DFT results

## ScAlSi (space group Pnma)
r2SCAN meta-GGA results
reflectance (450 nm): 51 %
reflectance (550 nm): 51 %
reflectance (633 nm): 53 %
reflectance (650 nm): 53 %

## BaIr₂Cu (0001) surface (space group R3m), terminated by half a layer of Ba over Cu and, on the other side, terminated by half a layer of Ba over Ir
r2SCAN meta-GGA results
mean surface energy: 0.91 J/m²
mean tensile surface stress averaged over directions: 0.8 N/m

## LiCuU₂O₂Se₂ (space group P4̄m2)
HSE06 hybrid DFT results
computed least direct gap: 1.44 eV

## a-Zn₃₀.₃Sn₁₀.₅Al₃.₁O₅₆
r²SCAN+rVV10 results
remark: a learned potential made the glass; this method failed its lab check; its conductivities tend to be low
Allen-Feldman thermal conductivity (100 K): 0.455 W/(m K)
Allen-Feldman thermal conductivity (150 K): 0.596 W/(m K)
Allen-Feldman thermal conductivity (200 K): 0.691 W/(m K)
Allen-Feldman thermal conductivity (250 K): 0.756 W/(m K)
Allen-Feldman thermal conductivity (400 K): 0.854 W/(m K)
Allen-Feldman thermal conductivity (500 K): 0.883 W/(m K)